Simulation summary

| Crystal | Space group | System | Theory | Result | lab value |
|---|---|---|---|---|---|
| Ba2Zn4Ga3Si | P-4m2 | - | r2SCAN | energy above the convex hull 72 meV/atom; cohesive energy 2.65 eV atom⁻¹; total density of states (TDOS) at EF 0.44 per eV per atom; Sommerfeld parameter γ from the bare DOS at EF 10.4 mJ/(mol K²); crystallographic density Dx 5.94 g/cm3 | - |
| CoNi3Be4 | I4/mmm | - | r²SCAN+DMFT at 600 K with a fixed double counting | proportion of states on the magnetic ions at the poorer edge of the DMFT band gap, defined as 0 if the gap is absent or set by a broad band 0.00 %; electronic heat capacity coefficient by DMFT 4.0 mJ/(mol K²) | - |
| InPO4 | I41/amd | - | r2SCAN | S_298.15 97.02 J/(mol K) | - |
| Pd2Ni3In3 | P-62m | - | PBEsol+DMFT | γel 10.120 mJ/(mol K²) | - |
| Sc5Ni3 | P63/mcm | - | r2SCAN | energy above the convex hull 58 meV/atom; cohesive energy 4.57 eV atom⁻¹; total density of states (TDOS) at EF 0.94 per eV per atom; Sommerfeld parameter γ from the bare DOS at EF 17.76 mJ/(mol K²); crystallographic density Dx 4.65 g/cm3 | - |
| CuBS2 | I-42d | - | r2SCAN | mean linear thermal expansivity at room temperature 8.096 10⁻⁶/K; Gruneisen gamma at room temperature 1.294; isobaric heat capacity at room temperature 78.76 J/(mol K); S_298.15 81.60 J/(mol K) | - |
| Mn5Co | P-62m | - | PBEsol+DMFT | γel 20.172 mJ/(mol K²) | - |
| SrFe2Si2 | Fddd | - | r2SCAN | energy above the convex hull 149 meV/atom; cohesive energy 4.30 eV atom⁻¹; total density of states (TDOS) at EF 0.45 per eV per atom; Sommerfeld parameter γ from the bare DOS at EF 5.30 mJ/(mol K²); crystallographic density Dx 4.71 g/cm3 | - |
| Ca3PI3 | I4132 | - | r²SCAN+rVV10 | heat capacity at 50 K and constant volume 72.8 J/(mol K); heat capacity at 100 K and constant volume 125.3 J/(mol K); heat capacity at 200 K and constant volume 158.2 J/(mol K); heat capacity at 298 K and constant volume 166.6 J/(mol K); heat capacity at 600 K and constant volume 172.9 J/(mol K); heat capacity at 1000 K and constant volume 173.6 J/(mol K) | - |
| DyMgSn | I4/mmm | - | r2SCAN | S_vib at 50 K 13.8 J/(mol K); S_vib at 100 K 42.6 J/(mol K); S_vib at 200 K 85.5 J/(mol K); S_vib at 298 K 113.4 J/(mol K); S_vib at 600 K 164.4 J/(mol K); S_vib at 1000 K 202.5 J/(mol K) | - |
| Ag3ReBr6Cl2 | C2/m | - | r²SCAN+rVV10 | energy above the convex hull 40 meV/atom; cohesive energy 2.88 eV atom⁻¹; total density of states (TDOS) at EF 0.38 per eV per atom; Sommerfeld parameter γ from the bare DOS at EF 10.7 mJ/(mol K²); crystallographic density Dx 5.55 g/cm3; spin-orbit-corrected formation energy per atom -0.459 eV atom⁻¹ | - |
| Au6Zn12Ga | R-3 | - | r2SCAN | energy above the convex hull 47 meV/atom; cohesive energy 2.31 eV atom⁻¹; total density of states (TDOS) at EF 0.23 per eV per atom; Sommerfeld parameter γ from the bare DOS at EF 10.3 mJ/(mol K²); crystallographic density Dx 11.12 g/cm3; spin-orbit-corrected formation energy per atom -0.163 eV atom⁻¹ | - |
| AgSc5Se8 | F-43m | - | r²SCAN+rVV10 | S_vib at 50 K 64 J/(mol K); S_vib at 100 K 182 J/(mol K); S_vib at 200 K 372 J/(mol K); S_vib at 298 K 500 J/(mol K); S_vib at 600 K 736 J/(mol K); S_vib at 1000 K 914 J/(mol K) | - |
| Mo2B | I4/m | spin-orbit: if heavy | r²SCAN with the coupling to phonons | r2SCAN electronic specific heat coefficient γ, including any spin-orbit correction 8.03 mJ/(mol K²) | Mo2B (I4/mcm): Sommerfeld coefficient = 8.52 mJ/(mol K²) |
| CaMgAg2Au4 | R-3m | - | r2SCAN | energy above the convex hull 67 meV/atom; cohesive energy 3.31 eV atom⁻¹; total density of states (TDOS) at EF 0.31 per eV per atom; Sommerfeld parameter γ from the bare DOS at EF 5.92 mJ/(mol K²); crystallographic density Dx 11.74 g/cm3; spin-orbit-corrected formation energy per atom -0.396 eV atom⁻¹ | - |
| Nb2SO3 | Pm | - | PBEsol+DMFT | γel 7.134 mJ/(mol K²) | - |
| Co5IrNi3 | P31m | - | PBEsol+DMFT | γel 119.25 mJ/(mol K²) | - |
| LaMg5Cu2 | Immm | - | r2SCAN | energy above the convex hull 25 meV/atom; cohesive energy 2.64 eV atom⁻¹; total density of states (TDOS) at EF 0.56 per eV per atom; Sommerfeld parameter γ from the bare DOS at EF 10.64 mJ/(mol K²); crystallographic density Dx 3.70 g/cm3 | - |
| CePt3Be2 | P6/mmm | - | r2SCAN | energy above the convex hull 0.0 meV/atom; cohesive energy 5.77 eV atom⁻¹; total density of states (TDOS) at EF 0.41 per eV per atom; Sommerfeld parameter γ from the bare DOS at EF 5.82 mJ/(mol K²); crystallographic density Dx 13.36 g/cm3; spin-orbit-corrected formation energy per atom -0.989 eV atom⁻¹ | - |
| CoPt4Ni | P4/mmm | ε_[100] = +0.75%, uniaxial | PBEsol+DMFT | γel 69.24 mJ/(mol K²) | - |
| CaPdBi2 | P4/nmm | temperature: 300 | PET-OMAD, anharmonic (SCPH), at 300 K, on a structure that the potential relaxed and DFT didn't | MLIP-based SCPH volume V at room temperature 25.70 A^3/atom; lattice vibrational entropy at room temperature (SCPH, ML force field) 190.0 J/(mol K) | - |
| Y3IrSe2 | Fddd | - | r2SCAN | energy above the convex hull 20 meV/atom; cohesive energy 5.76 eV atom⁻¹; total density of states (TDOS) at EF 0.64 per eV per atom; Sommerfeld parameter γ from the bare DOS at EF 9.00 mJ/(mol K²); crystallographic density Dx 6.98 g/cm3; spin-orbit-corrected formation energy per atom -1.659 eV atom⁻¹ | - |
| Ba4CuZn4 | P42/nmc | - | r²SCAN+rVV10 | energy above the convex hull 90 meV/atom; cohesive energy 2.28 eV atom⁻¹; total density of states (TDOS) at EF 0.81 per eV per atom; Sommerfeld parameter γ from the bare DOS at EF 17.19 mJ/(mol K²); crystallographic density Dx 5.10 g/cm3 | - |
| Nb14WFe | P4/mmm | - | r2SCAN | energy above the convex hull 27 meV/atom; cohesive energy 6.40 eV atom⁻¹; total density of states (TDOS) at EF 1.10 per eV per atom; Sommerfeld parameter γ from the bare DOS at EF 41.3 mJ/(mol K²); crystallographic density Dx 9.16 g/cm3; spin-orbit-corrected formation energy per atom 0.017 eV atom⁻¹ | - |